Computed values

- AlPbCu2Co2Ti2 in #115, on the lattice of Ti2Co2Cu2GaAl: PBEsol average DOS within approximately ±0.2 eV of the Fermi level 0.579 states/eV per atom